DFT results

BaIr2P2 (I4/mmm) by r2SCAN -> E_f -0.98 eV per atom
LiNiFeF6 (Cm) by PBE -> E_f -2.18 eV per atom
monoclinic NaCu₂S₂ (C2/m) by r²SCAN+rVV10 -> E_f -0.59 eV per atom
rhombohedral HfMg₂B₆ (R-3m) by PBEsol -> E_f -0.39 eV per atom